Calculated properties

HfRbCsO₃ (C2/c, monoclinic) by r2SCAN meta-GGA -> electron density-of-states effective mass 0.44 m₀, effective density of states in the conduction band at 300 K 7.2e+18 cm^-3, energy difference between the first and second conduction bands 1.17 eV, mh* 3.2 m₀, valence-band density-of-states effective mass 5.3 m₀, effective density of states for holes at T = 300 K 3.1e+20 cm^-3
AgCsPSe₃ (P2₁/c, monoclinic) by r2SCAN+rVV10 -> electron density-of-states effective mass 0.89 m₀, effective density of states in the conduction band at 300 K 2.1e+19 cm^-3, energy difference between the first and second conduction bands 0.41 eV, mh* 1.3 m₀, valence-band density-of-states effective mass 1.3 m₀, effective density of states for holes at T = 300 K 3.7e+19 cm^-3
SrRbAsS₄ (P2₁/m, monoclinic) by r2SCAN+rVV10 -> electron density-of-states effective mass 0.97 m₀, effective density of states in the conduction band at 300 K 2.4e+19 cm^-3, energy difference between the first and second conduction bands 0.25 eV, mh* 1.1 m₀, valence-band density-of-states effective mass 3.4 m₀, effective density of states for holes at T = 300 K 1.6e+20 cm^-3
LiSi2As3 (Cc) by r2SCAN meta-GGA -> electron density-of-states effective mass 0.79 m₀, effective density of states in the conduction band at 300 K 1.8e+19 cm^-3, energy difference between the first and second conduction bands 0.63 eV, mh* 0.40 m₀, valence-band density-of-states effective mass 0.69 m₀, effective density of states for holes at T = 300 K 1.4e+19 cm^-3